r2SCAN predicts that LaCo2Zn in R-3m, #166 has an elastic constant C11 of 177 GPa, an elastic constant C12 of 82.7 GPa, an elastic constant C13 of 36.3 GPa, an elastic constant C33 of 119 GPa, an elastic constant C44 of 14.9 GPa and an elastic constant C14 of -2.8 GPa.

r²SCAN+U and HSE06 predicts that BaMn2O(PO4)2 in C2, #5 has an elastic constant C46 of 11.0 GPa.